Computed values

At the r²SCAN+U level, the (100) surface plane of Bi₃FeO₇ (space group P2₁, #4) (terminated by 2 Bi, with O beneath) shows a calculated E_g,surf of 0.80 eV.

According to r2SCAN meta-GGA, the (111) surface plane of CaCu₃O₄ (space group Pm3̄n, #223) (terminated by a half layer of Ca, with Cu₃O₄ beneath) has a calculated E_g,surf of 0.00 eV.

At the r2SCAN meta-GGA level, the (001) surface plane of tetragonal Na₃PS₄ (space group P4̄2₁c, #114) (terminated by 2 S, with Na beneath) shows a calculated E_g,surf of 2.68 eV.

At the r2SCAN meta-GGA level, the (100) surface plane of Zn₂Ge₃O₈ (space group P4₃32, #212) (terminated by a half layer of Zn, with Ge₃O₈, 2 Zn, Ge₃O₈, 2 Zn, Ge₃O₈, 2 Zn and Ge₃O₈ beneath) shows a calculated E_g,surf of 2.65 eV.